Computed values

With DFT (r2SCAN), we obtain for SrLaGe3 (space group #63) a Bader partial charge averaged over Sr sites of 1.28 e, a Bader partial charge averaged over La sites of 1.48 e and a Bader partial charge averaged over Ge sites of -0.92 e.
With DFT (r2SCAN), we obtain for Zr2Zn2C (space group R-3m) a real relative permittivity (n² − k²) at 633 nm of -5.8 and a dielectric loss factor ε″ at 633 nm wavelength of 31.